Within HSE06, KTl<sub>2</sub>TaBr<sub>8</sub> in P-1 is found to have a calculated layer band gap of 1.94 eV.